Formula	Symmetry	System	Functional	Remark	Result
Na8Mg9Al6SiP16	P1, No. 1	-	the study of doping limits (r2SCAN, against HSE06's band edges)	-	lowest Fermi level attainable by p-type doping, referenced to the VBM 0.82 eV; CBM energy minus n-type Fermi-level pinning energy 0.94 eV; lower of the n-type and p-type doping limits 0.82 eV
Sr2FeAlO6	Fm-3m, No. 225	-	r2SCAN+U	-	density ρ 5.44 g/cc; ΔE vs. competing phases 59 meV atom⁻¹; Fermi-level density of states 0.07 per eV per atom
Ta2Nb2CN	P3m1, No. 156	-	r2SCAN	-	a-axis lattice constant 3.117 Å; c 9.793 Å; density ρ 11.57 g/cc; average nearest-neighbour interatomic distance 2.179 Å; shortest Ta–neighbor distance in the first coordination shell 2.162 Å; first-shell Ta bond distance (max.) 2.184 Å
Sc2CoAl8	P4/mmm, No. 123	-	r2SCAN	-	density ρ 3.37 g/cc; ΔE vs. competing phases 0 meV atom⁻¹; cohesion energy 4.25 eV per atom; Fermi-level density of states 0.32 per eV per atom
InIrSe3	R-3, No. 148	(2-1-16) facet, Se-terminated, with Se and In2Ir2Se2 beneath, from the bulk band edges	HSE06	-	conduction band minimum below the vacuum level 4.94 eV
MgFe3P2	C2/m, No. 12	-	r2SCAN	-	total magnetic moment per atom 0.01 Bohr magnetons per atom
AgMg2InSe4	Cm, No. 8	-	r2SCAN+rVV10	-	energy above the ground-state hull 36 meV atom⁻¹; cohesion energy 3.48 eV per atom; density ρ 4.56 g/cc
NbS3-I	-	valence-band holes	r2SCAN+SOC	The undoped crystal's own electrons and holes change the coefficient by 10 μV/K or more up to 10¹⁹ per cm³ at 600 K and up to 10²⁰ at 900 K, and the second set's often at heavier doping and lower temperature too. Those values, of which some even have their sign reversed, hang on the gap, and on giving electrons and holes the same relaxation time. r2SCAN usually makes a gap too narrow. HSE06 gives these bands a gap of 1.09 eV	Seebeck coefficient S at T = 300 K and doping concentration 1e+18 cm⁻³ 682 μV K⁻¹; Seebeck coefficient S at T = 300 K and doping concentration 1e+19 cm⁻³ 484 μV K⁻¹; Seebeck coefficient S at T = 300 K and doping concentration 1e+20 cm⁻³ 287 μV K⁻¹; Seebeck coefficient S at T = 300 K and doping concentration 1e+21 cm⁻³ 102 μV K⁻¹
Tl3USe3	P21/m, No. 11	-	r2SCAN+rVV10	-	computed bandgap energy 0.00 eV
K2SrP4O12	I-4	N on O's site, site 8g at 0.05 0.8 0.57	r2SCAN with HSE06 band edges	-	ZPL of the conduction-band-to-defect transition (initial charge state 0) 4.78 eV; reorganisation energy λ for electron capture by a centre of charge 0 1.53 eV; avg. phonon energy (e⁻ capture at q = 0) 84 meV; lower limit of the Huang-Rhys parameter for electron capture at q = 0 18.2; classical electron capture barrier for charge state 0 1.73 eV; E_em (radiative e⁻ capture, initial charge 0) 3.25 eV
BaCa5Te6	C2/m, No. 12	T/K = 600	r2SCAN+rVV10	-	upper cut-off frequency enclosing 50% of the integrated spectral thermal conductivity κ(ω) for 100 nm grains 47 1/cm; upper cut-off frequency enclosing 90% of the integrated spectral thermal conductivity κ(ω) for 100 nm grains 94 1/cm
cubic CsSnBr3	Pm-3m, No. 221	-	r2SCAN	-	incompressibility 22 GPa
rutile-structured GeO2(100) covered by Ru(0001)	-	-	r2SCAN+rVV10 with HSE06 band edges	-	Φ_Bn 0.83 eV
Rh5In7	I4mm, No. 107	-	r2SCAN	-	electron occupation of the 4d subshell per rhodium atom 8.5; rhodium 4d band centre (filled states only, Fermi level at zero) -2.16 eV; electron occupation of the 5s subshell per indium atom 1.1; indium 5s band centre (filled states only, Fermi level at zero) -5.62 eV; electron occupation of the 5p subshell per indium atom 1.8; indium 5p band centre (filled states only, Fermi level at zero) -3.21 eV
Hf2WSi2	P4/mbm, No. 127	(101) facet, 13.0 Å thick film	r2SCAN+rVV10+SOC	doubtful: it includes the strain energy of another functional's geometry	surface energy per unit area 2.96 J m⁻²
Sc4PSe3	Pm-3m, No. 221	under biaxial strain of +2% in the (111) plane, other dimensions fixed	HSE03	-	lowest zone-center optical phonon frequency (negative if imaginary) 77.81 1/cm